Simulation summary

Calculations on cubic Mg2CrH6 in Fm-3m with DFT (r2SCAN) yield a magnetic moment of 0.22 μ_B/atom.
With r²SCAN+rVV10, we obtain for monoclinic RuIrSb6 in C2/m an intraband plasma frequency of 1.88 eV, an RMS Fermi velocity of 2.35 ×10⁵ m/s, an interconnect figure of merit ρλ of 38.2 ×10⁻¹⁶ Ω m², a lowest free-carrier plasma energy of 1.76 eV, a maximum plasma frequency of 1.96 eV and a ρ × λ (best axis) of 36.2 ×10⁻¹⁶ Ω m².
Calculations on monoclinic C14H15N3O in P2_1 with r²SCAN+rVV10 yield an elastic constant C11 of 31.0 GPa, an elastic constant C12 of 9.9 GPa, an elastic constant C13 of 8.4 GPa, an elastic constant C22 of 16.9 GPa, an elastic constant C23 of 8.7 GPa and an elastic constant C33 of 21.8 GPa.
Calculations on tetragonal La2CoCu3As4 in P-4m2 with DFT (r2SCAN) yield a magnetic moment of 0.00 μ_B/atom.
Calculations on PdPt14Ge in Cmmm with DFT (r2SCAN) yield an intraband plasma frequency of 6.68 eV, an RMS Fermi velocity of 5.13 ×10⁵ m/s, an interconnect figure of merit ρλ of 6.11 ×10⁻¹⁶ Ω m², a lowest free-carrier plasma energy of 5.95 eV, a maximum plasma frequency of 7.02 eV and a ρ × λ (best axis) of 5.52 ×10⁻¹⁶ Ω m².
With hybrid DFT (HSE06), we obtain for the (100) surface of Cs2CuF6 in I4/mmm (ending in 2 F over Cs2CuF2, from the bulk band edges) a surface electron affinity (EA) of 7.67 eV.
Calculations on orthorhombic lanthanum tantalate (uniaxial strain ε = -1% along [010]) with r²SCAN+D3(BJ) yield a calculated direct band gap of 3.914 eV.
With DFT (r2SCAN), we obtain for hexagonal Hf2Fe3Ge in P6_3/mmc a formation enthalpy of -0.40 eV atom⁻¹.